Calculated properties

AlVC2 (space group P63mc) was studied in DFT-PBEsol, where its volume of the conventional unit cell (Z = 2) equals 92.00 Å³.